Simulation summary

ZrSi3C4 (space group P3m1) by SevenNet-l3i5 (machine-learned potential) => volume of the conventional unit cell (8 atoms) 95.96 Å³
Ag3In4AsS6 (space group R3) by DFT (r2SCAN) => cell volume (hexagonal axes, Z = 3) 1058 Å³
HfTiSi (space group I4/mmm) by DFT (LDA) => cell volume (12 atoms) 195.2 Å³, volume per atom 16.27 Å³
CrMnNi6 (space group P4/mmm) by DFT (PBEsol) => cell volume 85.41 Å³, number of formula units Z 1
NiCoSi (space group Pnma) by DFT (PBE) => volume of the unit cell 130.6 Å³, number of formula units Z 4
BeNiMnO4 (space group P4122) by r2SCAN+U => unit cell volume 243.9 Å³, number of atoms in the cell 28, volume per atom 8.710 Å³
Li2V5F12 (space group P312) by DFT (PBE) => unit cell volume 225.5 Å³, number of formula units Z 1
Sr2BiAlS5 (space group Cmc21) by DFT (r2SCAN) => volume of the conventional unit cell 886.3 Å³, number of atoms in the cell 36, volume per atom 24.62 Å³
AgCu3Pd2Sn2 (space group R3m) by DFT (PBEsol) => unit cell volume (hexagonal axes, Z = 3) 366.1 Å³, volume per atom 15.25 Å³
MgB12 (space group Fm-3m) by r2SCAN+rVV10 => volume of the conventional unit cell (Z = 4) 407.7 Å³
cubic GeSe by LC-ωPBE (remark: doubtful: the cell's symmetry or starting geometry may have kept it from a lower structure) => unit cell volume (8 atoms) 173.8 Å³, volume per atom 21.72 Å³
Cd3GeN (space group Pm-3m) by DFT (PBEsol) => unit cell volume 92.42 Å³, number of formula units Z 1
In3AlAs2Sb2 (space group P3m1) by GAM => cell volume V (8 atoms) 262.7 Å³
Ba2CuFeO3S (space group P4/nmm) by MACE-MPA-0 (machine-learned potential) => cell volume V 270.7 Å³, number of atoms in the cell 16
YOF (space group I-4m2) by DFT (r2SCAN) => unit-cell volume 211.1 Å³, number of atoms in the cell 12
Li2ZnSiS4 (space group I-4) by hybrid DFT (HSE06) => cell volume 311.2 Å³, number of formula units Z 2, volume per atom 19.45 Å³
RbCuO2 (space group Cmcm) by r2SCAN+rVV10 => unit cell volume 302.2 Å³, number of formula units Z 4
Cs2KMoBr6 (space group Fm-3m) by hybrid DFT (HSE06) => cell volume 1518 Å³, number of atoms in the cell 40, volume per atom 37.96 Å³
HfTi2N3 (space group I4/mmm) by DFT (PBEsol) => cell volume (Z = 2) 121.4 Å³
TaMo3 (space group Cmmm) by DFT (r2SCAN) => volume of the unit cell (Z = 4) 258.2 Å³, volume per atom 16.14 Å³
Zr5O2 (space group C2/c) by r2SCAN+rVV10 => unit cell volume 474.9 Å³, number of formula units Z 4, volume per atom 16.96 Å³
Pu2Pt2Pb (space group P4/mbm) by DFT (r2SCAN) => unit cell volume (10 atoms) 233.8 Å³
simple cubic Sb by DFT (LDA) => unit cell volume 28.41 Å³, number of atoms in the cell 1, volume per atom 28.41 Å³
Cd3ZnHgSeTe4 (space group C222) by DFT (PBE) (remark: doubtful: it relaxed to a cell whose proportions differ from the given one's by over 8%) => cell volume V 1344 Å³, number of atoms in the cell 40